First-principles data

Task: estimate the PET-OMat-S (machine-learned potential) result for Mg3Y3IrSi2 [P-62m].
Answer: volume of the conventional unit cell 191.3 Å³, number of formula units Z 1 and volume per atom 21.25 Å³

Task: estimate the MACE-MPA-0 (machine-learned potential) result for Sc2GeSiO7 [Cm].
Answer: volume of the unit cell (Z = 2) 271.7 Å³ and volume per atom 12.35 Å³

Q: What does PBEsol give for SiSn [F-43m]?
A: The volume of the unit cell is 215.6 Å³ and the number of atoms in the cell is 8.

Task: estimate the r²SCAN result for Ba3AlO [Pm-3m].
Answer: cell volume V (Z = 1) 163.9 Å³